SrSn₃O₄ (P6̄2c) by r²SCAN (remark: has imaginary modes) => most imaginary phonon frequency -97 cm-1, highest phonon frequency 651 cm-1
MnZrF6 (C2/m) by r2SCAN+U+rVV10 (remark: has imaginary modes) => most imaginary phonon frequency -23 cm-1, highest phonon frequency 669 cm-1, highest longitudinal phonon frequency at gamma 669 cm-1
La₃MoO₇ (Cmcm) by r2SCAN+U (remark: has imaginary modes) => most imaginary phonon frequency -283 cm-1, highest phonon frequency 731 cm-1
Ca3Mn2O7 (I4/mmm) by r2SCAN+U (remark: has imaginary modes) => most imaginary phonon frequency -163 cm-1, highest phonon frequency 875 cm-1, highest longitudinal phonon frequency at gamma 813 cm-1
SiTe3 (Pnma) by r2SCAN+rVV10 (remark: has imaginary modes) => most imaginary phonon frequency -20 cm-1
TeSeO4 (Pmmn) by r2SCAN+rVV10 (remark: has imaginary modes) => most imaginary phonon frequency -90 cm-1, highest phonon frequency 837 cm-1, highest longitudinal phonon frequency at gamma 825 cm-1
TaO₂F (tantalum dioxyfluoride) (Imma) by r²SCAN (remark: has imaginary modes) => most imaginary phonon frequency -28 cm-1, highest phonon frequency 1081 cm-1, highest longitudinal phonon frequency at gamma 1081 cm-1